{"compound": "Cr1 W8", "space_group": "No. 139", "system": "dilute-limit Mn incorporation", "method": "r2SCAN meta-GGA", "heat of solution of Mn [eV]": 0.13, "heat of solution of Mn at saturation [eV]": 0.13, "change of volume by one atom of Mn [Å³]": 1.3}